Calculated properties

compound & space group & theory & theoretical optical absorption onset relative to E$_g$ [eV] & direct-transition absorption onset at α = 10 × 10⁴ cm⁻¹ [eV] & 589 nm absorption coefficient due to k-conserving transitions [per μm] & limiting efficiency of a 0.5-micrometre-thick solar cell based on the direct absorption spectrum [%] \\
\hline
EuFe$_4$Cm$_3$O$_{12}$ & No. 6 & r2SCAN+U shifted to the HSE06 gap & 0.05 & 2.45 & 0.00 & 13.6 \\